Computed values

Crystal  Space group  Functional  Gain of the lowest order found, collinear or not, over the try's own [meV per magnetic atom]  Gain of a non-collinear order with the crystal held [meV per magnetic atom]  Angle between the nearest spins that lie on no one line [°]  Gain of a non-collinear order over the lowest collinear one [meV per magnetic atom]  Gain of a non-coplanar order over the lowest flat or collinear one [meV per magnetic atom]  Magnetisation with spins free to turn [T]
Cu5FeRh6O13  P-6m2, No. 187  r2SCAN+U  21.8  26.2  120  21.8  0.0  0.00